the cubic Rb3YF6 (1 1 0) surface in Ia-3 was studied in r2SCAN+rVV10, where its surface energy equals 0.44 J/m2.
Within DFT (PBEsol), the rhombohedral MgYAu4Zn2 (11-20) surface in R-3m (slab thickness = 4.5 Å) is found to have a surface energy of 1.06 J/m2.
Within r2SCAN+rVV10, the trigonal KLa2Te3 (0001) surface in P-3m1 is found to have a surface energy of 0.48 J/m2.
Within optPBE-vdW, the hexagonal Zr6GaBi2 (10-10) surface in P-62m (slab thickness = 6.6 Å) (remark: doubtful: it includes the strain energy of another functional's geometry) is found to have a surface energy of 1.39 J/m2.
The (101) surface of YIr2Si2 in P4/nmm (ending in half a plane of Y over IrSi) was studied in r2SCAN meta-GGA, where its surface energy equals 1.91 J/m2.
Within r2SCAN+U+rVV10, the (0001) surface of trigonal Cr9Si2O15(CH3)2(BO3) in P-3 is found to have a surface energy of 0.18 J/m2.
Within BEEF-vdW, the (101) surface of PtAu4 in I4/m (3.4 Å film) (remark: doubtful: it includes the strain energy of another functional's geometry) is found to have a surface energy of 1.03 J/m2.
Within r2SCAN+U, the (0001) surface of NiMn(SeO4)2 in P-3m1 (ending in O over half a plane of Mn and Se) is found to have a surface energy of 0.45 J/m2.
the trigonal Pt2BeGa2 (01-11) surface in P-3m1 was studied in DFT (PBEsol), where its surface energy equals 1.35 J/m2.
The (0001) surface of Ta2Mo2O11 in R-3m (ending in O over Mo) was studied in r2SCAN+rVV10, where its surface energy equals 0.26 J/m2.
The (010) surface of YTaRhIrSb2 in I212121 was studied in r2SCAN meta-GGA, where its surface energy equals 1.68 J/m2.
the trigonal Mg2Ir3Sb (10-10) surface in P-3m1 (slab thickness = 11.5 Å) was studied in r2SCAN meta-GGA, where its surface energy equals 1.59 J/m2.